crystal & symmetry & system & theory & remark & result \\
\hline
NaAgYInI$_{6}$ & R3, no. 146 & +1% (0001) biaxial strain & PBEsol & - & minimum optical phonon frequency ω$_{min}$ at the Γ point (imaginary modes negative) 28.76 cm^-1 \\
LN-type ZnSnO$_{3}$ & - & $\mathrm{H_{i}}$ defect & a hydrogen-like model (on r²SCAN's band mass) & a hydrogen-like estimate & donor ionization energy 0.01 eV; energy separation between the deepest defect level and the nearest band edge 0.01 eV \\
yttrium tungsten nitride (YWN$_{3}$) & Ama2, no. 40 & T/K = 300 & r2SCAN & - & median group velocity of heat-carrying phonons along the direction of lowest thermal conductivity 2.0 km/s; median relaxation time of heat-carrying phonons along the lowest-κ direction 12 ps \\
WPtNi$_{2}$Al$_{4}$ intermetallic & R3m, no. 160 & - & PBEsol & - & V/N 13.2 Å^3/atom \\
YSc$_{2}$Ge$_{6}$SbTe$_{12}$ & P-1, no. 2 & - & r2SCAN & - & modulus of elasticity in shear 23 GPa; modulus of elasticity 55 GPa \\
HfSc$_{3}$Ni$_{2}$ intermetallic & Fmm2, no. 42 & - & HSE06 & - & formation energy from the elements -0.25 eV per atom \\
ZnInGaTe2Se2 & C2 & - & r²SCAN+rVV10 & - & Se 4p electron count per atom (filled states) 4.6; mean energy of the filled selenium 4p states measured from the valence band edge -2.69 eV \\
strontium rhodium oxide (SrRh$_{2}$O$_{6}$) & P-31m, no. 162 & neutral $\mathrm{Sr_{i}}$ defect, supercell size: 27 atoms, reference: pure elements & r²SCAN+D3(BJ)-ATM & - & E$_{form}$ -4.78 eV \\
MgGeB$_{2}$O$_{6}$ & C2/c, no. 15 & - & r2SCAN & - & average Bader volume per Mg atom 4.4 Å³; average Bader volume per Ge atom 6.4 Å³; average Bader volume per B atom 1.2 Å³; average Bader volume per O atom 12.3 Å³ \\
ordered Hg$_{0.5}$Cd$_{0.5}$Te & Pmn2$_{1}$, no. 31 & conduction electrons & r²SCAN + spin-orbit coupling & The undoped crystal's own electrons and holes change the coefficient by 10 μV/K or more up to 10¹⁸ per cm³ at 600 K and up to 10¹⁸ at 900 K, and the second set's often at heavier doping and lower temperature too. Those values hang on the gap, and on giving electrons and holes the same relaxation time. r2SCAN usually makes a gap too narrow. HSE06 gives these bands a gap of 0.45 eV & highest power factor normalised by the relaxation time at 300 K 0.52 ×10¹⁰ W/(m K² s); highest power factor normalised by the relaxation time at 600 K 1.8 ×10¹⁰ W/(m K² s); highest power factor normalised by the relaxation time at 900 K 3.6 ×10¹⁰ W/(m K² s) \\
Ag2F3 & P4mm & - & r2SCAN & - & magnetic moment 0.00 μ_B/atom \\
yttrium iron silver carbide (Y$_{2}$FeAgC) & P4/mmm, no. 123 & - & r2SCAN & - & formation energy from the elements -0.34 eV per atom \\
barium palladium oxide (BaPdO$_{3}$) & C2/m, no. 12 & - & r2SCAN & - & energy above hull (E$_{hull}$) 16 meV per atom; cohesive energy 4.58 eV per atom; crystal density 6.49 g cm⁻³ \\
HfSSe/WSi$_{2}$N$_{4}$ vdW heterojunction & - & - & r²SCAN+rVV10 with HSE06 band edges & this method failed a lab check: barrier for holes & VBM of WSi$_{2}$N$_{4}$ relative to HfSSe 0.528 eV \\
strontium ytterbium molybdenum oxide (Sr$_{2}$YbMoO$_{6}$) & P2$_{1}$/c, no. 14 & - & r²SCAN+U & - & theoretical E$_{gap}$ 0.24 eV \\
magnesite (MgCO$_{3}$) & - & $\mathrm{V_{O}}$ defect & HSE06 & - & (2+/+) thermodynamic transition level above the valence band edge 2.24 eV; (2+/+) thermodynamic transition level below the conduction band edge 4.92 eV; (+/0) thermodynamic transition level above the valence band edge 2.86 eV; donor ionization energy (+/0) 4.30 eV; acceptor ionization energy (0/−) 6.38 eV; (0/−) thermodynamic transition level below the conduction band edge 0.78 eV \\